Calculated properties

* Ca2NbN3 (Cmc21): DFT (r2SCAN) rms vibrational amplitude of N in the a direction at 298 K 0.085 angstrom, root mean square displacement (RMSD) of N along the crystallographic b axis at 298 K 0.082 angstrom, r.m.s. amplitude of thermal vibration of N along the c-axis at T = 298 K 0.092 angstrom
* Ti4PtZn3 (Pmma): DFT (r2SCAN) net magnetization 0.00 μ_B/atom
* Bi2Se3O10(110) (C2/c) covered by TiSi2(111) (Fddd): r2SCAN+rVV10 shortest nearest-neighbor distance across the interface 1.63 angstrom, interface dipole -0.0537 eV
* C7H10N2 (P21/c): hybrid DFT (HSE06) theoretical Eg 4.30 eV